Simulation summary

compound  space group  case  functional  remark  result  experimental value
Ba1 O3 Zn2  Immm  valence-band holes  r2SCAN + spin-orbit coupling  -  thermoelectric power at 300 K and a carrier density of 1e+18 cm⁻³ 627 uV/K; thermoelectric power at 300 K and a carrier density of 1e+19 cm⁻³ 429 uV/K; thermoelectric power at 300 K and a carrier density of 1e+20 cm⁻³ 235 uV/K; thermoelectric power at 300 K and a carrier density of 1e+21 cm⁻³ 68 uV/K  -
sodium thioantimonite (Na₃SbS₃)  P2₁3  -  DFT-r2SCAN  -  V/N 23 Å³ per atom  -
In3 Zr1  I4/mmm  -  DFT-r2SCAN  -  1D u_rms(Zr) at 0 K 0.037 Å; 1D u_rms(In) at 0 K 0.040 Å  -
Ce1 Ir2 P2  P4/nmm  -  DFT-r2SCAN  -  net magnetization 0.0 Bohr magnetons per atom  -
Au5 Ca1 Zn2  Immm  -  DFT-r2SCAN  -  electronic DOS at the Fermi energy 0.32 per eV per atom  -
NbAuAl  P63/mmc  -  HSE12  without LO-TO splitting  top zone-centre optical mode 335 cm⁻¹  -
Ti2Se3  R-3  -  r2SCAN + spin-orbit coupling  -  spin magnetisation 0.08 T  -
Pd1 Sn6 Sr1  Amm2  -  DFT-r2SCAN  -  ΔHf -0.2 eV per atom  -
Mg3V7Si5O20  C2/m  -  r2SCAN+U  -  bulk modulus 198 GPa  -
Co8 Nb3 Zn1  R3m  -  DFT-r2SCAN  -  net magnetization 0.95 T; degree of spin polarisation at the Fermi energy -28 %  -
amorphous AlSiON (26.8 at.% Al, 15.8 at.% Si, 28.7 at.% O and 28.7 at.% N)  -  -  r2SCAN+rVV10  a learned potential made the glass  minimum thermal conductivity at 300 K (Cahill-Pohl model) 1.5 W/m-K; Cahill-Pohl lower limit to the thermal conductivity at high T 2.1 W/m-K; longitudinal sound velocity 8.84 km s⁻¹; shear sound velocity 5.01 km s⁻¹  -
Ag1 Ir2 Sn2  P3̄m1  -  vdW-DF-cx  -  calculated band gap 0.0 eV  -
Au2 Pd5 Pt2  P1̄  -  DFT-r2SCAN  -  net magnetization 0.17 T; degree of spin polarisation at the Fermi energy -42 %  -
B1 sodium fluoride  -  -  vdW-DF2  -  second-order elastic constant C33 106 GPa; second-order elastic constant C44 27.8 GPa; second-order elastic constant C66 27.8 GPa  C44 28.2 GPa (NaCl type, single crystal, 298 K)
Cd3 Hg2 Mg1 Te6  P3m1  uniaxial [11̄00] strain of +1.2%  MACE-MPA-0 (machine-learned potential)  -  frequency of the lowest Γ-point optical mode (negative values denote imaginary frequencies) 16.61 cm⁻¹  -
Se2 Te2 Ti3  Pm  Br-on-Se substitution (site 2 of 4), 25% Br-doped  DFT (LDA)  -  density of states within about 0.4 eV of the Fermi energy 0.739 states/eV per atom  -